Simulation summary

Sr2AsH (P4/mmm) was studied in DFT-LDA, where its unit cell volume equals 99.41 Å³, its number of atoms in the cell equals 4 and its volume per atom equals 24.85 Å³.
Within r2SCAN+D3(BJ), tantalum(IV) selenide (TaSe2) (R-3m) is found to have a unit cell volume (hexagonal axes) of 399.3 Å³ and a number of formula units Z of 6.
NbGeSb (P4/nmm) was studied in r2SCAN+rVV10, where its unit cell volume (6 atoms) equals 113.7 Å³.
LuSeO3F (P21/m) was studied in r2SCAN+rVV10, where its unit cell volume (12 atoms) equals 188.5 Å³.
Sr3Rh2Zn (R-3c) was studied in DFT (r2SCAN), where its unit cell volume (hexagonal axes) equals 995.8 Å³, its number of atoms in the cell equals 36 and its volume per atom equals 27.66 Å³.
HfTiSnS6 (Cm) was studied in PET-MAD-S 1.6+D3(BJ) (machine-learned potential), where its unit cell volume (Z = 2) equals 387.7 Å³ and its volume per atom equals 21.54 Å³.
Within DFT (r2SCAN), RbSnIO6 (P6322) is found to have a unit cell volume of 308.5 Å³ and a number of atoms in the cell of 18.
Ta2Si (P-3m1) was studied in DFT (PBEsol), where its unit cell volume (Z = 1) equals 51.47 Å³.